According to DFT-r2SCAN, a self-trapped electron in InS [Pnnm] (remark: no self-trapped carrier was found) has a trapping energy of 0.00 eV.

According to DFT-r2SCAN, electron self-trapping in triclinic W₂La₂O₉ has a trapping energy of 0.61 eV, a level below conduction band of 1.48 eV, a distortion energy of 0.87 eV and a hopping barrier of 0.29 eV.

At the DFT-r2SCAN level, a self-trapped hole (STH) in monoclinic calcium pyrovanadate [C2/m] shows a trapping energy of 0.69 eV, a level above valence band of 1.86 eV and a distortion energy of 1.17 eV.

According to DFT-r2SCAN, electron self-trapping in hexagonal AlBeLa₃S₇ [P6₃] (remark: no self-trapped carrier was found) has a trapping energy of 0.00 eV.

According to DFT-r2SCAN, a self-trapped hole in La2GaN3 [C2/c] (remark: no self-trapped carrier was found) has a trapping energy of 0.00 eV.

According to DFT-r2SCAN, a self-trapped hole in Ca3Ge4 [P63/m] (remark: no self-trapped carrier was found) has a trapping energy of 0.00 eV.

According to r²SCAN+rVV10, electron self-trapping in orthorhombic C₈H₆Cl₂O₄ [Pnma] (remark: the carrier may be free) has a trapping energy of 0.14 eV, a level below conduction band of 0.48 eV and a distortion energy of 0.34 eV.

At the DFT-r2SCAN level, electron self-trapping in ZrCuSiAs-type ZnLaAsO (remark: no self-trapped carrier was found) shows a trapping energy of 0.00 eV.

According to DFT-r2SCAN, electron self-trapping in tetragonal Be₂TeSe [I4̄2d] (remark: no self-trapped carrier was found) has a trapping energy of 0.00 eV.

According to DFT-r2SCAN, a self-trapped hole (STH) in orthorhombic MgB₁₂C₂ [Imma] (remark: no self-trapped carrier was found) has a trapping energy of 0.00 eV.

At the DFT-r2SCAN level, electron self-trapping in orthorhombic yttrium orthovanadate [Cmcm] shows a trapping energy of 0.65 eV, a level below conduction band of 1.73 eV, a distortion energy of 1.08 eV and a hopping barrier of 0.37 eV.

At the DFT-r2SCAN level, electron self-trapping in alpha-neodymium metaborate shows a trapping energy of 1.26 eV, a level below conduction band of 4.06 eV and a distortion energy of 2.80 eV.